Calculated properties

According to r2SCAN+rVV10, MgFe2O3 (#71) (remark: another spin order may be lower) has a magnetic moment per formula unit of 8.00 μB.